Formula	Symmetry	Functional	Remark	Result	experimental value
Cu2ZnSnSe3S	P1	r²SCAN	-	mean atoms-in-molecules (AIM) basin volume for Cu 15.0 Å^3; mean atoms-in-molecules (AIM) basin volume for Zn 14.4 Å^3; mean atoms-in-molecules (AIM) basin volume for Sn 21.0 Å^3; mean atoms-in-molecules (AIM) basin volume for Se 29.1 Å^3; mean atoms-in-molecules (AIM) basin volume for S 25.3 Å^3	-
NiB/AlP(001) metal-semiconductor junction	-	r2SCAN with HSE06 band edges	this method failed its lab check	barrier height ΦBn 0.79 eV; barrier height ΦBp 1.47 eV	-
Ag2Rh3O8	C2/m	r²SCAN	-	magnetic moment per atom 0.00 Bohr magnetons per atom	-
HfZrAs2Se2	Imm2	r²SCAN	-	real relative permittivity (n² − k²) at 633 nm 6.4; ε2 at 633 nm 14	-
NaPtPuO6	P-31c	r²SCAN	-	dNN(Pt–O) 2.01 Å; dNN(Pu–O) 2.02 Å; dNN(Na–O) 2.37 Å	-
CrAlGe	F222	r²SCAN	-	magnetic moment per atom 0.18 Bohr magnetons per atom	CrAlGe (TiSi2 type, orthorhombic, Fddd): saturation moment per atom 0.138 μB (5 K, Arrott plot)
CaAg4Al8	I4/mmm	r²SCAN	-	modulus of rigidity 51.0 GPa; Young's modulus 129 GPa; Poisson's ratio (μ) 0.26; mass density 5.00 g/cm³; bulk modulus B 89.9 GPa; universal elastic anisotropy (AU) 0.01	-
C10H12IN3	P-1	r2SCAN+rVV10	-	E_form 0.00 eV per atom	-
Nb3RuB7	Cmcm	r²SCAN	-	electric field gradient Vzz at Ru -3.59 ×10²¹ V/m²; electric field gradient asymmetry η at the ruthenium nucleus 0.89; Ru quadrupolar coupling constant CQ (absolute value) 40.0 MHz; highest NQR transition frequency for Ru 10.8 MHz	-
Rb2CdZnCl6	R-3	r2SCAN+rVV10	-	m*_DOS (electrons) 0.30 m0; 300 K effective density of conduction-band states NC 4.1e+18 cm^-3; E_CB2 − E_CB1 3.71 eV; hole effective mass 1.0 m0; valence band DOS mass 5.2 m0; effective density of states in the valence band at 300 K 3e+20 cm^-3	-
orthorhombic Cu2GeSe3	Imm2	r²SCAN	-	electronic DOS in a window of about ±0.2 eV centered on the Fermi energy 0.128 states/eV per atom	-
MgAg7In2Sn2	I4/mmm	r²SCAN	-	Ag 4d contribution to N(EF) in states per eV per Ag atom 0.042; In 5s contribution to N(EF) in states per eV per In atom 0.11; In 5p contribution to N(EF) in states per eV per In atom 0.43; Sn 5s contribution to N(EF) in states per eV per Sn atom 0.063; Sn 5p contribution to N(EF) in states per eV per Sn atom 0.59	-